With r²SCAN, we obtain for H6PdRb2 in Fm-3m, cubic a volume of 17.2 Å³/atom. With HSE06, we obtain for Mg6TiO8 in Fm-3m (+0.75% uniaxial strain along [001]) a volume of 10.0 Å³/atom.